{"formula": "AgSn2Sb3", "sg": "Cc", "xc": "r2SCAN+rVV10", "plasma frequency [eV]": 0.96, "root-mean-square Fermi velocity [×10⁵ m/s]": 4.57, "resistivity–mean free path product (ρλ) [×10⁻¹⁶ Ω m²]": 258, "smallest intraband plasma frequency [eV]": 0.69, "maximum plasma frequency [eV]": 1.26, "resistivity–mean free path product along the best axis [×10⁻¹⁶ Ω m²]": 155}